Calculated properties

Crystal  Symmetry  Theory  Remark  Result
PdSi15C16  Cm  DFT-HSE06  -  calculated band gap 1.06 eV
Ca2V(PO4)(P2O7)  P21/c  r²SCAN+U  without LO-TO splitting  highest phonon wavenumber at q = 0 (without LO–TO splitting) 1234 cm^-1
PtTeSe  P2/m  rVV10  -  average volume per atom 24.3 Å³/atom
BiNiCrO5  P-1  r²SCAN+U  -  elastic constant C11 133 GPa; elastic constant C12 45.1 GPa; elastic constant C13 42.9 GPa; elastic constant C22 136 GPa; elastic constant C23 45.0 GPa; elastic constant C33 115 GPa